{"compound": "ScNi7", "space_group": "P-6m2", "method": "r2SCAN", "N_3d(E_F) of Sc in states/(eV·Sc atom)": 0.18, "N_3d(E_F) of Ni in states/(eV·Ni atom)": 1.38}
{"compound": "Pd5Sn", "space_group": "Cmme", "method": "r2SCAN", "N_4d(E_F) of Pd in states/(eV·Pd atom)": 0.45, "N_5s(E_F) of Sn in states/(eV·Sn atom)": 0.088, "N_5p(E_F) of Sn in states/(eV·Sn atom)": 0.23}
{"compound": "monoclinic Ru2Ca2Si2B", "space_group": "C2/m, no. 12", "method": "r2SCAN", "N_3d(E_F) of Ca in states/(eV·Ca atom)": 0.23, "N_4d(E_F) of Ru in states/(eV·Ru atom)": 0.46, "N_3p(E_F) of Si in states/(eV·Si atom)": 0.20, "N_2p(E_F) of B in states/(eV·B atom)": 0.13}
{"compound": "hexagonal Zn3PdSc3Ge2", "space_group": "P-62m, no. 189", "method": "r2SCAN", "N_3d(E_F) of Sc in states/(eV·Sc atom)": 0.64, "N_4d(E_F) of Pd in states/(eV·Pd atom)": 0.073, "N_3d(E_F) of Zn in states/(eV·Zn atom)": 0.009, "N_4s(E_F) of Ge in states/(eV·Ge atom)": 0.006, "N_4p(E_F) of Ge in states/(eV·Ge atom)": 0.13}
{"compound": "Nb3Te4Se2", "space_group": "P3m1", "method": "r2SCAN+rVV10", "N_4d(E_F) of Nb in states/(eV·Nb atom)": 0.89, "N_5s(E_F) of Te in states/(eV·Te atom)": 0.005, "N_5p(E_F) of Te in states/(eV·Te atom)": 0.11, "N_4p(E_F) of Se in states/(eV·Se atom)": 0.14}
{"compound": "monoclinic VTiN", "space_group": "P2_1/c, no. 14", "method": "r2SCAN", "N_3d(E_F) of Ti in states/(eV·Ti atom)": 0.59, "N_3d(E_F) of V in states/(eV·V atom)": 0.65, "N_2p(E_F) of N in states/(eV·N atom)": 0.048}
{"compound": "HfZr3Cu2", "space_group": "P4mm", "method": "r2SCAN", "N_5d(E_F) of Hf in states/(eV·Hf atom)": 0.41, "N_4d(E_F) of Zr in states/(eV·Zr atom)": 0.50, "N_3d(E_F) of Cu in states/(eV·Cu atom)": 0.071}
{"compound": "Ta4Ga2CN", "space_group": "P-3m1", "method": "r2SCAN", "N_5d(E_F) of Ta in states/(eV·Ta atom)": 0.46, "N_4s(E_F) of Ga in states/(eV·Ga atom)": 0.026, "N_4p(E_F) of Ga in states/(eV·Ga atom)": 0.064, "N_2p(E_F) of C in states/(eV·C atom)": 0.072, "N_2p(E_F) of N in states/(eV·N atom)": 0.058}
{"compound": "monoclinic Sb4O6I", "space_group": "C2/m, no. 12", "method": "r2SCAN+rVV10", "N_5s(E_F) of Sb in states/(eV·Sb atom)": 0.17, "N_5p(E_F) of Sb in states/(eV·Sb atom)": 0.098, "N_2p(E_F) of O in states/(eV·O atom)": 0.15, "N_5p(E_F) of I in states/(eV·I atom)": 0.75}
{"compound": "tetragonal Al2Ir2Mn2TaHf", "space_group": "P-4m2, no. 115", "method": "r2SCAN", "N_5d(E_F) of Hf in states/(eV·Hf atom)": 0.42, "N_5d(E_F) of Ta in states/(eV·Ta atom)": 0.44, "N_3d(E_F) of Mn in states/(eV·Mn atom)": 1.01, "N_5d(E_F) of Ir in states/(eV·Ir atom)": 0.26, "N_3p(E_F) of Al in states/(eV·Al atom)": 0.11}
{"compound": "hexagonal GaSc3O", "space_group": "P6_3/mmc, no. 194", "method": "r2SCAN", "N_3d(E_F) of Sc in states/(eV·Sc atom)": 0.84, "N_4s(E_F) of Ga in states/(eV·Ga atom)": 0.017, "N_4p(E_F) of Ga in states/(eV·Ga atom)": 0.12, "N_2p(E_F) of O in states/(eV·O atom)": 0.052}
{"compound": "rhombohedral Al3Ag2", "space_group": "R-3m, no. 166", "method": "r2SCAN", "N_4d(E_F) of Ag in states/(eV·Ag atom)": 0.056, "N_3p(E_F) of Al in states/(eV·Al atom)": 0.21}
{"compound": "orthorhombic NiCa3Si2", "space_group": "Pnma, no. 62", "method": "r2SCAN", "N_3d(E_F) of Ca in states/(eV·Ca atom)": 0.33, "N_3d(E_F) of Ni in states/(eV·Ni atom)": 0.86, "N_3p(E_F) of Si in states/(eV·Si atom)": 0.82}
{"compound": "LaScFe2Ge2C", "space_group": "Cm", "method": "r2SCAN", "N_5d(E_F) of La in states/(eV·La atom)": 0.27, "N_4f(E_F) of La in states/(eV·La atom)": 0.033, "N_3d(E_F) of Sc in states/(eV·Sc atom)": 0.31, "N_3d(E_F) of Fe in states/(eV·Fe atom)": 0.35, "N_4s(E_F) of Ge in states/(eV·Ge atom)": 0.009, "N_4p(E_F) of Ge in states/(eV·Ge atom)": 0.082}
{"compound": "orthorhombic SnCoTb", "space_group": "Pnma, no. 62", "method": "r2SCAN", "N_5d(E_F) of Tb in states/(eV·Tb atom)": 0.54, "N_3d(E_F) of Co in states/(eV·Co atom)": 0.67, "N_5s(E_F) of Sn in states/(eV·Sn atom)": 0.010, "N_5p(E_F) of Sn in states/(eV·Sn atom)": 0.18}
{"compound": "Sc2TeS", "space_group": "P63/mmc", "method": "r2SCAN", "N_3d(E_F) of Sc in states/(eV·Sc atom)": 0.56, "N_5s(E_F) of Te in states/(eV·Te atom)": 0.003, "N_5p(E_F) of Te in states/(eV·Te atom)": 0.025, "N_3p(E_F) of S in states/(eV·S atom)": 0.014}
{"compound": "monoclinic Al2Sr3Ge4", "space_group": "C2/m, no. 12", "method": "r2SCAN", "N_4d(E_F) of Sr in states/(eV·Sr atom)": 0.022, "N_3p(E_F) of Al in states/(eV·Al atom)": 0.004, "N_4s(E_F) of Ge in states/(eV·Ge atom)": 0.001, "N_4p(E_F) of Ge in states/(eV·Ge atom)": 0.017}
{"compound": "tetragonal Al6CrZr", "space_group": "P4/mmm, no. 123", "method": "r2SCAN", "N_4d(E_F) of Zr in states/(eV·Zr atom)": 0.70, "N_3d(E_F) of Cr in states/(eV·Cr atom)": 0.77, "N_3p(E_F) of Al in states/(eV·Al atom)": 0.15}
{"compound": "CrCo14Ni", "space_group": "P4/mmm", "method": "r2SCAN", "N_3d(E_F) of Cr in states/(eV·Cr atom)": 0.64, "N_3d(E_F) of Co in states/(eV·Co atom)": 0.61, "N_3d(E_F) of Ni in states/(eV·Ni atom)": 0.60}
{"compound": "tetragonal GaZn4Au3La2", "space_group": "P-4m2, no. 115", "method": "r2SCAN", "N_5d(E_F) of La in states/(eV·La atom)": 1.25, "N_4f(E_F) of La in states/(eV·La atom)": 0.13, "N_5d(E_F) of Au in states/(eV·Au atom)": 0.081, "N_3d(E_F) of Zn in states/(eV·Zn atom)": 0.010, "N_4s(E_F) of Ga in states/(eV·Ga atom)": 0.048, "N_4p(E_F) of Ga in states/(eV·Ga atom)": 0.54}
{"compound": "tetragonal InRu3Nb2", "space_group": "P4/mmm, no. 123", "method": "r2SCAN", "N_4d(E_F) of Nb in states/(eV·Nb atom)": 0.86, "N_4d(E_F) of Ru in states/(eV·Ru atom)": 0.63, "N_5s(E_F) of In in states/(eV·In atom)": 0.047, "N_5p(E_F) of In in states/(eV·In atom)": 0.050}
{"compound": "rhombohedral Cr3NiMg2S8", "space_group": "R-3m, no. 166", "method": "r2SCAN", "N_3d(E_F) of Ni in states/(eV·Ni atom)": 0.59, "N_3d(E_F) of Cr in states/(eV·Cr atom)": 0.039, "N_3p(E_F) of S in states/(eV·S atom)": 0.17}
{"compound": "orthorhombic AuGe2SiP4", "space_group": "Fmm2, no. 42", "method": "r2SCAN", "N_5d(E_F) of Au in states/(eV·Au atom)": 0.052, "N_4s(E_F) of Ge in states/(eV·Ge atom)": 0.12, "N_4p(E_F) of Ge in states/(eV·Ge atom)": 0.15, "N_3p(E_F) of Si in states/(eV·Si atom)": 0.052, "N_3p(E_F) of P in states/(eV·P atom)": 0.13}
{"compound": "Y6GeC2Se3", "space_group": "C2/m", "method": "r2SCAN", "N_4d(E_F) of Y in states/(eV·Y atom)": 0.13, "N_4s(E_F) of Ge in states/(eV·Ge atom)": 0.001, "N_4p(E_F) of Ge in states/(eV·Ge atom)": 0.25, "N_2p(E_F) of C in states/(eV·C atom)": 0.013, "N_4p(E_F) of Se in states/(eV·Se atom)": 0.015}
{"compound": "monoclinic MnCu2Rb2Te4", "space_group": "C2/m, no. 12", "method": "r2SCAN+rVV10", "N_3d(E_F) of Cu in states/(eV·Cu atom)": 0.25, "N_3d(E_F) of Mn in states/(eV·Mn atom)": 0.19, "N_5s(E_F) of Te in states/(eV·Te atom)": 0.008, "N_5p(E_F) of Te in states/(eV·Te atom)": 0.51}
{"compound": "orthorhombic RhHfSc2", "space_group": "Cmcm, no. 63", "method": "r2SCAN", "N_3d(E_F) of Sc in states/(eV·Sc atom)": 0.80, "N_5d(E_F) of Hf in states/(eV·Hf atom)": 0.93, "N_4d(E_F) of Rh in states/(eV·Rh atom)": 0.27}
{"compound": "tetragonal Al5TaTi4", "space_group": "P4/mmm, no. 123", "method": "r2SCAN", "N_3d(E_F) of Ti in states/(eV·Ti atom)": 1.24, "N_5d(E_F) of Ta in states/(eV·Ta atom)": 0.62, "N_3p(E_F) of Al in states/(eV·Al atom)": 0.17}
{"compound": "monoclinic Sn4Ni2Y3", "space_group": "C2/m, no. 12", "method": "r2SCAN", "N_4d(E_F) of Y in states/(eV·Y atom)": 0.51, "N_3d(E_F) of Ni in states/(eV·Ni atom)": 0.54, "N_5s(E_F) of Sn in states/(eV·Sn atom)": 0.014, "N_5p(E_F) of Sn in states/(eV·Sn atom)": 0.30}
{"compound": "tetragonal AlPd4Y5", "space_group": "P4/mmm, no. 123", "method": "r2SCAN", "N_4d(E_F) of Y in states/(eV·Y atom)": 0.66, "N_4d(E_F) of Pd in states/(eV·Pd atom)": 0.17, "N_3p(E_F) of Al in states/(eV·Al atom)": 0.26}
{"compound": "tetragonal Co4YSb2", "space_group": "P4_2/mnm, no. 136", "method": "r2SCAN", "N_4d(E_F) of Y in states/(eV·Y atom)": 0.24, "N_3d(E_F) of Co in states/(eV·Co atom)": 0.63, "N_5s(E_F) of Sb in states/(eV·Sb atom)": 0.011, "N_5p(E_F) of Sb in states/(eV·Sb atom)": 0.15}
{"compound": "tetragonal Nb5ZrBa3O12", "space_group": "P4/nmm, no. 129", "method": "r2SCAN", "N_5d(E_F) of Ba in states/(eV·Ba atom)": 0.021, "N_4d(E_F) of Zr in states/(eV·Zr atom)": 0.22, "N_4d(E_F) of Nb in states/(eV·Nb atom)": 0.40, "N_2p(E_F) of O in states/(eV·O atom)": 0.021}
{"compound": "monoclinic RhFe2Se4", "space_group": "C2/m, no. 12", "method": "r2SCAN+rVV10", "N_3d(E_F) of Fe in states/(eV·Fe atom)": 0.66, "N_4d(E_F) of Rh in states/(eV·Rh atom)": 0.42, "N_4p(E_F) of Se in states/(eV·Se atom)": 0.26}